{"compound": "amorphous Zr2Al2O7", "system": "rhodium replacing aluminum (RhAl), mean over sites", "method": "HSE", "remark": "this method failed its lab check; a learned potential made the glass", "effective correlation energy U (charge 0) [eV]": 1.21, "effective correlation energy U (charge -1) [eV]": 0.93}
{"compound": "amorphous ZrSiO4", "system": "boron interstitial (B(i)), mean over sites", "method": "HSE", "remark": "this method failed its lab check; a learned potential made the glass; only 3 of 6 sites gave a value", "effective correlation energy U (charge +2) [eV]": -1.06}